[r2SCAN meta-GGA] ordered In₀.₂₅Ga₀.₇₅Sb (space group P4̄3m), Ga 2p, reference: gallium, in space group 64: binding energy with respect to the top of the valence band = 1116.83 eV, XPS chemical shift = 0.43 eV, core-level shift in the initial-state approximation = 0.05 eV, core-level shift due to final-state effects = 0.38 eV
[HSE06 hybrid DFT] Ca₂GeO₄ (space group Pnma), O 1s: binding energy with respect to the top of the valence band = 526.53 eV
[r2SCAN meta-GGA] ZrS₂I₂ (space group C2/m), Zr 3d, reference: zirconium, in space group 194: binding energy with respect to the top of the valence band = 180.06 eV, XPS chemical shift = 1.26 eV, core-level shift in the initial-state approximation = 0.35 eV, core-level shift due to final-state effects = 0.90 eV
[r2SCAN meta-GGA] ordered W₀.₂₅Mo₀.₇₅Se₂ (space group P6̄m2), Se 3d, reference: 2H-NbSe2, in space group 194: binding energy with respect to the top of the valence band = 54.04 eV, XPS chemical shift = 0.94 eV, core-level shift in the initial-state approximation = 0.60 eV, core-level shift due to final-state effects = 0.34 eV
[HSE06 hybrid DFT] BiO₂ (space group C2/c), Bi 4f7/2: binding energy with respect to the top of the valence band = 154.86 eV
[r2SCAN meta-GGA] NaBeSb (space group P6₃/mmc), Sb 3d, reference: antimony, in space group 166: binding energy with respect to the top of the valence band = 527.18 eV, XPS chemical shift = -1.02 eV, core-level shift in the initial-state approximation = -1.72 eV, core-level shift due to final-state effects = 0.69 eV
[r2SCAN meta-GGA] calcite-type FeBO₃, B 1s, reference: ZrB2, in space group 191: binding energy with respect to the top of the valence band = 189.05 eV, XPS chemical shift = 1.15 eV, core-level shift in the initial-state approximation = -1.06 eV, core-level shift due to final-state effects = 2.21 eV
[r2SCAN meta-GGA] ordered PbZr₀.₇₅Ti₀.₂₅O₃ (space group I4mm), O 1s, reference: IrO2, in space group 136: binding energy with respect to the top of the valence band = 527.93 eV, XPS chemical shift = -2.07 eV, core-level shift in the initial-state approximation = -3.11 eV, core-level shift due to final-state effects = 1.03 eV
[r2SCAN meta-GGA] tetragonal perovskite PbTiO₃, Ti 2p, reference: titanium, in space group 194: binding energy with respect to the top of the valence band = 455.76 eV, XPS chemical shift = 1.96 eV, core-level shift in the initial-state approximation = 0.16 eV, core-level shift due to final-state effects = 1.80 eV
[HSE06 hybrid DFT] CuPt-ordered InGaP2 (space group R3m), In 3d5/2 core level: binding energy with respect to the top of the valence band = 441.13 eV
[r2SCAN meta-GGA] BaCuScSe3 (space group Cmcm), Sc 2p core level, reference: scandium, in space group 194: binding energy with respect to the top of the valence band = 400.19 eV, XPS chemical shift = 1.89 eV, core-level shift in the initial-state approximation = 0.98 eV, core-level shift due to final-state effects = 0.92 eV
[r2SCAN meta-GGA] ZrSn(PO₄)₂ (space group C2/m), Sn 3d, reference: white tin, in space group 141: binding energy with respect to the top of the valence band = 485.81 eV, XPS chemical shift = 0.91 eV, core-level shift in the initial-state approximation = -1.38 eV, core-level shift due to final-state effects = 2.29 eV
[HSE06 hybrid DFT] TiNb₃O₆ (space group R3̄), O 1s: binding energy with respect to the top of the valence band = 529.41 eV
[HSE06 hybrid DFT] ilmenite-type ZnSnO₃ (space group R3̄), Sn 3d5/2: binding energy with respect to the top of the valence band = 480.86 eV